tetragonal CsAuI2Br in I4/mmm; r2SCAN+rVV10 shifted to the HSE06 gap; refractive index at long wavelengths 3.42; electronic permittivity 11.7; birefringence at long wavelengths 1.741; birefringence at 589 nm 1.518; onset of direct absorption at 1 per μm 0.79 eV; computed onset above band gap 0.03 eV
tetragonal RhNpO4 in I41md; r2SCAN+U; mean Bader basin volume (Rh) 12.2 Å³; mean Bader basin volume (Np) 14.9 Å³; mean Bader basin volume (O) 12.4 Å³
tetragonal Ba2TeSe2 in I4/mmm, barium vacancy (VBa), in the growth regime where the defect forms most readily; r2SCAN+rVV10 with HSE06 band edges; formation energy with Fermi level at valence band top (charge -2) 2.38 eV
Pr6Pd13Cd4 in Im-3m; r2SCAN; permittivity at 633 nm (ε1) -0.90; permittivity at 633 nm (ε2) 19
monoclinic Ca7Al4Ge6 in C2/m; r2SCAN; formation energy -0.6 eV/atom
monoclinic La2GaN3 in C2/c, nitrogen interstitial (N_{i}); r2SCAN with HSE06 band edges (remark: further charges may be stable); zero phonon line (electron capture at charge +1) 1.56 eV; emission width at 300 K (electron capture at charge +1) 0.52 eV
SrPdO3 in P63mc; r2SCAN+D3(BJ); volume 14 Å³/atom
tetragonal Y3Pd2Ga in P4/mmm; r2SCAN; formation energy -0.8 eV/atom
Ba2SiAs3 in Cmce; r2SCAN+rVV10; mean Bader charge (Ba) 1.35 e; mean Bader charge (Si) 1.03 e; mean Bader charge (As) -1.24 e
chalcopyrite silver thioaluminate, +2.4% biaxial (001) strain at constant perpendicular cell length; r2SCAN (remark: without LO-TO splitting); highest zone-center phonon 417 cm-1
orthorhombic BaAgSn2 in Cmcm; r2SCAN; permittivity at 633 nm (ε1) 2.9; permittivity at 633 nm (ε2) 14
rhombohedral Ti4Ni3Rh in R-3m; r2SCAN; hydrostatic bulk modulus 168 GPa
trigonal Pd2GaAl2 in P-3m1; HSE06; formation energy -0.8 eV/atom
P63/mmc Li3P(0001)/F-43m ZnS(110) heterojunction; r2SCAN+rVV10 with HSE06 band edges; valence offset (film less substrate) 1.42 eV; conduction offset (film less substrate) -0.703 eV
Ba3Cu4As4 in C2/m; r2SCAN; resistivity at 300 K of a square wire 8 nm wide in r2SCAN, with any correction for spin-orbit coupling 33.8 μΩ cm; Drude lifetime of the electrons at 300 K in r2SCAN, with any correction for spin-orbit coupling 28.6 fs; phonon-limited resistivity at 77 K by Ziman's formula in r2SCAN, with any correction for spin-orbit coupling 9.32 μΩ cm; plasma energy in r2SCAN, with any correction for spin-orbit coupling 1.87 eV; rise of the phonon-limited resistivity with temperature at 300 K in r2SCAN, with any correction for spin-orbit coupling 0.350 % per K; ratio of the highest to the lowest resistivity by direction in r2SCAN, with any correction for spin-orbit coupling 17.73
monoclinic Mg2In12Sn5 in C2/m; r2SCAN; field gradient Vzz (Mg) 0.76 ×10²¹ V/m²; field gradient's asymmetry (Mg) 0.87; quadrupole coupling size (Mg) 3.68 MHz; highest NQR line (Mg) 0.994 MHz